Calculations on CH3SnNO [Pnma] with rVV10 yield a volume of the conventional unit cell of 379.5 Å³, a number of formula units Z of 4 and a volume per atom of 13.55 Å³.
Calculations on Pt2Cu3 [R-3m] with PET-OMat-S (machine-learned potential) yield a volume of the conventional unit cell (hexagonal axes, Z = 3) of 204.0 Å³.
Calculations on Cu$_2$SnSiP$_4$ [Ama2, orthorhombic] with DFT (PBEsol) yield a volume of the conventional unit cell of 609.0 Å³ and a number of formula units Z of 4.
With r2SCAN meta-GGA, we obtain for LuNbO$_3$ [Pbca, orthorhombic] a volume of the conventional unit cell of 493.2 Å³ and a number of formula units Z of 8.
Calculations on ScAgSn [F$\bar{4}$3m, cubic] with HSE06 hybrid DFT yield a volume of the conventional unit cell (12 atoms) of 272.6 Å³.
Calculations on CsRbCr2F8 [Pmmn] with PBE+U yield a volume of the conventional unit cell of 395.0 Å³ and a number of formula units Z of 2.
With BEEF-vdW, we obtain for Ti3MoCo2Ge3 [Amm2] a volume of the conventional unit cell (18 atoms) of 261.5 Å³.
Calculations on Ca6Cr2O [Fm-3m] with PET-OMat-S (machine-learned potential) (remark: not the ground state) yield a volume of the conventional unit cell (Z = 4) of 1040 Å³.
With DFT (PBEsol), we obtain for Zn4SeTe3 [P-4m2] a volume of the conventional unit cell (8 atoms) of 212.0 Å³ and a volume per atom of 26.50 Å³.
Calculations on KBa$_4$Sb$_3$O [I4/mcm, tetragonal] with DFT (PBEsol) yield a volume of the conventional unit cell of 1279 Å³, a number of formula units Z of 4 and a volume per atom of 35.52 Å³.
Calculations on SrCuPtGe2 [I-4m2] with DFT (PBEsol) yield a volume of the conventional unit cell (Z = 2) of 188.7 Å³ and a volume per atom of 18.87 Å³.
Calculations on CdZn$_2$HgSe$_4$ [I$\bar{4}$, tetragonal] with PET-MAD-S 1.6 (machine-learned potential) yield a volume of the conventional unit cell (16 atoms) of 412.1 Å³.